First-principles data

Q: What does r2SCAN + spin-orbit coupling give for Tl2InAlSe4 (space group C2)?
A: The spin splitting ΔE_VB is 6 meV and the conduction band spin-splitting energy is 250 meV.